## hexagonal LiPrGe in P-62m
HSE06 results
undoped Seebeck coefficient (c, 600 K): -48 μV/K
undoped Seebeck coefficient (c, 900 K): -43 μV/K

## hexagonal LiTbGe in P-62m
r2SCAN + SOC results
remark: The undoped crystal's own electrons and holes change the coefficient by 10 μV/K or more up to 10²⁰ per cm³ at 300 K, up to 10²⁰ at 600 K and up to 10²¹ at 900 K, and the second set's often at heavier doping and lower temperature too. Those values, of which some even have their sign reversed, hang on the overlap, and on giving electrons and holes the same relaxation time. r2SCAN can close a real gap. In the DFT code and without spin-orbit coupling, HSE06 gives these bands no gap
undoped Seebeck coefficient (300 K): -45 μV/K
undoped Seebeck coefficient (600 K): -38 μV/K
undoped Seebeck coefficient (900 K): -28 μV/K